Simulation summary

Compound	Symmetry	Theory	Result
Co₂NiAl₄	P4/mmm, No. 123	r²SCAN	conventional cell volume 90.51 Å³; number of formula units Z 1
Ti₆CN₅	P2/m, No. 10	GFN1-xTB (tight binding)	conventional cell volume 111.7 Å³; number of formula units Z 1; volume per atom 9.305 Å³
YLuO₃	C2/m, No. 12	r²SCAN	conventional cell volume (20 atoms) 262.2 Å³
ZrSnS4	C2/m	DFT-LDA	conventional cell volume 256.4 Å³; number of atoms in the cell 12
Cu₂TiO₄	P1̄, No. 2	r²SCAN	conventional cell volume (7 atoms) 82.04 Å³
CdGeO₃ ilmenite	R3̄, No. 148	AM05	conventional cell volume (hexagonal axes) 348.2 Å³; number of formula units Z 6
NaPu2Te3	Immm	r2SCAN+rVV10	conventional cell volume 389.9 Å³; number of atoms in the cell 12; volume per atom 32.49 Å³
rocksalt BaO	-	r²SCAN	conventional cell volume 170.6 Å³; number of formula units Z 4
Ba₃MgTa₂O₉	P3̄m1, No. 164	revPBE	conventional cell volume (15 atoms) 214.7 Å³; volume per atom 14.31 Å³
MoSn₂	I4/mmm, No. 139	r²SCAN	conventional cell volume 116.7 Å³; number of formula units Z 2
Ca₂AlSbO₆	R3̄, No. 148	r²SCAN	conventional cell volume (hexagonal axes, Z = 3) 331.5 Å³
Y₃PTe₂	P3̄m1, No. 164	r²SCAN	conventional cell volume 162.5 Å³; number of atoms in the cell 6; volume per atom 27.08 Å³
Ta₂AsP	Cm, No. 8	r²SCAN	conventional cell volume (16 atoms) 265.1 Å³
Ba₂FeNiF₈	Cm, No. 8	GGA-PBEsol	conventional cell volume (24 atoms) 350.0 Å³
TiTcSn₄	I4/mcm, No. 140	r²SCAN	conventional cell volume 509.3 Å³; number of formula units Z 4; volume per atom 21.22 Å³
Zr₃O₂	R3̄c, No. 167	r²SCAN	conventional cell volume (hexagonal axes) 431.4 Å³; number of formula units Z 6
Si₂SnGeO₈	Cmm2, No. 35	rigid-ion Morse (force field)	conventional cell volume 227.3 Å³; number of formula units Z 2; volume per atom 9.472 Å³
CsRbCaBrI₃	Imm2, No. 44	MACE-MPA-0 (machine-learned potential)	conventional cell volume 675.5 Å³; number of formula units Z 2
CsCl-type TiOs	-	r2SCANh	conventional cell volume (2 atoms) 29.10 Å³
ZrTiNbN₃	P3m1, No. 156	AM05	conventional cell volume 63.40 Å³; number of atoms in the cell 6; volume per atom 10.57 Å³
AgSb₃	R3̄m, No. 166	r2SCAN+D3(BJ)-ATM	conventional cell volume (hexagonal axes) 310.6 Å³; number of atoms in the cell 12
CuZn3AlSe2S3	C222	HSE	conventional cell volume (Z = 4) 826.8 Å³
Li₂ZnAsS₄	I4̄2m, No. 121	SG4	conventional cell volume 321.7 Å³; number of formula units Z 2
Li₄Ni₅O₁₀	P1̄, No. 2	r²SCAN	conventional cell volume 165.5 Å³; number of atoms in the cell 19
Ga₄AlInN₄SbP	Cm, No. 8	r²SCAN	conventional cell volume (Z = 2) 364.8 Å³; volume per atom 15.20 Å³
CsNaF₂	Cmcm, No. 63	r2SCAN+rVV10	conventional cell volume 642.6 Å³; number of formula units Z 8
InAlO₃	R3, No. 146	GGA-PBE	conventional cell volume (hexagonal axes) 336.0 Å³; number of formula units Z 6
TmAu₃	Pmmn, No. 59	r²SCAN	conventional cell volume 153.1 Å³; number of formula units Z 2
Na₃Li₂Cu₃Ti₄O₁₂	C2/m, No. 12	r2SCAN+U	conventional cell volume 526.6 Å³; number of formula units Z 2
trirutile-type MgTa₂O₆	-	revPBE+D3	conventional cell volume 207.2 Å³; number of formula units Z 2; volume per atom 11.51 Å³
MgHfIr₂	Fm3̄m, No. 225	r2SCAN+rVV10	conventional cell volume 253.3 Å³; number of formula units Z 4
AlGaS₂Te	Cc, No. 9	r2SCAN+D4	conventional cell volume (20 atoms) 507.0 Å³; volume per atom 25.35 Å³